DFT results

Calculations on MnCoCuNi (Pmmm) with DFT-r2SCAN (remark: doubtful) yield a conventional cell volume (4 atoms) of 46.85 Å³ and a volume per atom of 11.71 Å³. Calculations on calcite-type GaBO3 (R-3c) with optB86b-vdW yield a unit cell volume (hexagonal axes, 30 atoms) of 262.2 Å³. With DFT-PBEsol, we obtain for orthorhombic ordered Mg₀.₇₅Hg₀.₂₅O (Imm2) a unit cell volume of 201.4 Å³ and a number of atoms in the cell of 16. With DFT-HSE06, we obtain for trigonal Pd₉Mg₂Zn (P3̄m1) a conventional cell volume (12 atoms) of 181.0 Å³.